Q: What does r2SCAN give for Al (Im-3m)?
A: The mean net atomic charge of Al from Bader analysis is 0.00 e.

Task: estimate the PBEsol result for triclinic Rb<sub>2</sub>Sb<sub>2</sub>Se<sub>3</sub>Te (No. 1) (remark: doubtful).
Answer: average ε<sub>∞</sub> 6.846 and direction-averaged n(0) 2.616